## OsTh6Cl15 (Im-3m, no. 229)
r²SCAN+rVV10 results
E_above_hull: 1 meV/atom
cohesive energy: 5.27 eV/atom
DOS at EF: 0.33 per eV per atom
γ_bare: 16.9 mJ/(mol K²)
density: 5.00 g cm⁻³
formation energy with SOC: -2.248 eV/atom

## V3PuCs2F12 (C2/m, no. 12)
r²SCAN+U results
E_above_hull: 34 meV/atom
DOS at EF: 0.41 per eV per atom
γ_bare: 17.3 mJ/(mol K²)
density: 4.92 g cm⁻³
DOS(EF) (with SOC): 0.40 per eV per atom

## NbTi4B6 (Cmmm, no. 65)
r²SCAN results
E_above_hull: 32 meV/atom
cohesive energy: 6.58 eV/atom
DOS at EF: 0.42 per eV per atom
γ_bare: 11.0 mJ/(mol K²)
density: 5.18 g cm⁻³

## tin antimonide (SnSb) (I4mm, no. 107)
r²SCAN+rVV10 results
E_above_hull: 0.0 meV/atom
cohesive energy: 3.14 eV/atom
DOS at EF: 0.31 per eV per atom
γ_bare: 1.46 mJ/(mol K²)
density: 6.70 g cm⁻³
formation energy with SOC: -0.010 eV/atom
measured: SnSb (B1, Fm-3m): density 6.94 g/cm³

## Au4Y (I4/m, no. 87)
r²SCAN results
E_above_hull: 0.0 meV/atom
cohesive energy: 4.18 eV/atom
DOS at EF: 0.30 per eV per atom
γ_bare: 3.50 mJ/(mol K²)
density: 15.21 g cm⁻³
formation energy with SOC: -0.623 eV/atom

## CeHO (P4/nmm, no. 129)
r²SCAN results
E_above_hull: 0.0 meV/atom
cohesive energy: 5.42 eV/atom
DOS at EF: 0.13 per eV per atom
γ_bare: 0.93 mJ/(mol K²)
density: 5.92 g cm⁻³

## Al4Ga3MgBa2 (P-4m2, no. 115)
r²SCAN results
E_above_hull: 36 meV/atom
cohesive energy: 3.23 eV/atom
DOS at EF: 0.24 per eV per atom
γ_bare: 5.6 mJ/(mol K²)
density: 4.36 g cm⁻³

## TlKPo2 (I4/mcm, no. 140)
r²SCAN+rVV10 results
E_above_hull: 41 meV/atom
cohesive energy: 2.57 eV/atom
DOS at EF: 0.04 per eV per atom
γ_bare: 0.40 mJ/(mol K²)
density: 7.56 g cm⁻³
formation energy with SOC: -0.504 eV/atom

## AuSrSb (I4_1md, no. 109)
r²SCAN+rVV10 results
E_above_hull: 75 meV/atom
cohesive energy: 3.78 eV/atom
DOS at EF: 0.28 per eV per atom
γ_bare: 1.98 mJ/(mol K²)
density: 7.94 g cm⁻³
formation energy with SOC: -0.934 eV/atom

## Sr5In6 (P-6m2)
r²SCAN results
E_above_hull: 79 meV/atom
cohesive energy: 2.62 eV/atom
DOS at EF: 0.46 per eV per atom
γ_bare: 12.0 mJ/(mol K²)
density: 5.13 g cm⁻³

## Sn2Al3IrLa3 (P-62m, no. 189)
r²SCAN results
E_above_hull: 105 meV/atom
cohesive energy: 4.82 eV/atom
DOS at EF: 0.27 per eV per atom
γ_bare: 5.85 mJ/(mol K²)
density: 6.90 g cm⁻³
formation energy with SOC: -0.801 eV/atom

## BePtNb (Pnma, no. 62)
r²SCAN results
E_above_hull: 0.0 meV/atom
cohesive energy: 5.97 eV/atom
DOS at EF: 0.62 per eV per atom
γ_bare: 4.35 mJ/(mol K²)
density: 12.09 g cm⁻³
formation energy with SOC: -0.670 eV/atom

## Pd9V2Mg (P4/mmm, no. 123)
r²SCAN results
E_above_hull: 2 meV/atom
cohesive energy: 4.35 eV/atom
DOS at EF: 0.80 per eV per atom
γ_bare: 22.7 mJ/(mol K²)
density: 10.17 g cm⁻³

## VNb8 (I4/mmm, no. 139)
r²SCAN results
E_above_hull: 24 meV/atom
cohesive energy: 6.22 eV/atom
DOS at EF: 1.23 per eV per atom
γ_bare: 26.10 mJ/(mol K²)
density: 8.31 g cm⁻³

## D023 titanium trialuminide (TiAl3)
r²SCAN results
E_above_hull: 0.0 meV/atom
cohesive energy: 4.31 eV/atom
DOS at EF: 0.32 per eV per atom
γ_bare: 3.00 mJ/(mol K²)
density: 3.44 g cm⁻³
measured: TiAl3 (tetragonal, I4/mmm): density 3.37 g/cm³

## PdBa3NaO6 (R-3c, no. 167)
r²SCAN results
E_above_hull: 0.0 meV/atom
cohesive energy: 4.63 eV/atom
DOS at EF: 0.60 per eV per atom
γ_bare: 15.5 mJ/(mol K²)
density: 6.04 g cm⁻³

## Cu2RuSc3 (Cmmm, no. 65)
r²SCAN results
E_above_hull: 12 meV/atom
cohesive energy: 4.77 eV/atom
DOS at EF: 0.65 per eV per atom
γ_bare: 9.24 mJ/(mol K²)
density: 6.00 g cm⁻³

## Au3Sc2Ca (P4/mmm, no. 123)
r²SCAN results
E_above_hull: 7 meV/atom
cohesive energy: 4.25 eV/atom
DOS at EF: 0.60 per eV per atom
γ_bare: 8.46 mJ/(mol K²)
density: 9.65 g cm⁻³
formation energy with SOC: -0.885 eV/atom

## FeCr3 (Cmmm, no. 65)
r²SCAN results
E_above_hull: 175 meV/atom
cohesive energy: 3.61 eV/atom
DOS at EF: 0.28 per eV per atom
γ_bare: 2.68 mJ/(mol K²)
density: 6.80 g cm⁻³

## Pd4Sr4Si (P4_2/n, no. 86)
r²SCAN results
E_above_hull: 73 meV/atom
cohesive energy: 3.75 eV/atom
DOS at EF: 0.45 per eV per atom
γ_bare: 9.63 mJ/(mol K²)
density: 5.56 g cm⁻³

## Ti2HfN2 (Immm, no. 71)
r²SCAN results
E_above_hull: 0.0 meV/atom
cohesive energy: 6.74 eV/atom
DOS at EF: 0.40 per eV per atom
γ_bare: 4.75 mJ/(mol K²)
density: 8.16 g cm⁻³
formation energy with SOC: -1.674 eV/atom

## Pd12Fe3Mn (P4/mmm, no. 123)
r²SCAN results
E_above_hull: 2 meV/atom
cohesive energy: 4.36 eV/atom
DOS at EF: 0.58 per eV per atom
γ_bare: 21.8 mJ/(mol K²)
density: 10.74 g cm⁻³

## Mg2Rh12P7 (P-6)
r²SCAN results
E_above_hull: 32 meV/atom
cohesive energy: 5.21 eV/atom
DOS at EF: 0.39 per eV per atom
γ_bare: 19.5 mJ/(mol K²)
density: 8.50 g cm⁻³

## Zn2VTi (P4/mmm, no. 123)
r²SCAN results
E_above_hull: 60 meV/atom
cohesive energy: 3.23 eV/atom
DOS at EF: 0.62 per eV per atom
γ_bare: 5.88 mJ/(mol K²)
density: 6.55 g cm⁻³

## ZnCuRh2 (P4/mmm, no. 123)
r²SCAN results
E_above_hull: 67 meV/atom
cohesive energy: 4.21 eV/atom
DOS at EF: 0.77 per eV per atom
γ_bare: 7.28 mJ/(mol K²)
density: 10.67 g cm⁻³

## lanthanum disilicide (LaSi2) (C2/m, no. 12)
r²SCAN results
E_above_hull: 91 meV/atom
cohesive energy: 5.04 eV/atom
DOS at EF: 0.23 per eV per atom
γ_bare: 1.62 mJ/(mol K²)
density: 4.78 g cm⁻³
measured: LaSi2 (I41/amd): density 5.14 g/cm³ (X-ray); LaSi2 (ThSi2 type, I41/amd): Sommerfeld coefficient 6 mJ/(mol K²) (polycrystal)

## Sn3Ru4Mg (I4/mmm, no. 139)
r²SCAN results
E_above_hull: 10 meV/atom
cohesive energy: 4.74 eV/atom
DOS at EF: 0.30 per eV per atom
γ_bare: 5.60 mJ/(mol K²)
density: 10.23 g cm⁻³
formation energy with SOC: -0.155 eV/atom

## Y3In2Al (Cmmm)
r²SCAN results
E_above_hull: 61 meV/atom
cohesive energy: 4.00 eV/atom
DOS at EF: 0.42 per eV per atom
γ_bare: 5.94 mJ/(mol K²)
density: 5.69 g cm⁻³

## Ir3Rh3Co2 (Immm, no. 71)
r²SCAN results
E_above_hull: 50 meV/atom
cohesive energy: 5.87 eV/atom
DOS at EF: 0.96 per eV per atom
γ_bare: 18.08 mJ/(mol K²)
density: 15.7 g cm⁻³
formation energy with SOC: 0.015 eV/atom

## In6Pd3Ca (P2_1/m, no. 11)
r²SCAN results
E_above_hull: 71 meV/atom
cohesive energy: 3.39 eV/atom
DOS at EF: 0.35 per eV per atom
γ_bare: 8.3 mJ/(mol K²)
density: 7.97 g cm⁻³

## Ta5Nb6Pd (Immm)
r²SCAN results
E_above_hull: 37 meV/atom
cohesive energy: 6.92 eV/atom
DOS at EF: 0.97 per eV per atom
γ_bare: 27.4 mJ/(mol K²)
density: 12.24 g cm⁻³
formation energy with SOC: -0.048 eV/atom

## V3CAs (Cmcm)
r²SCAN results
E_above_hull: 23 meV/atom
cohesive energy: 5.50 eV/atom
DOS at EF: 0.66 per eV per atom
γ_bare: 7.75 mJ/(mol K²)
density: 6.65 g cm⁻³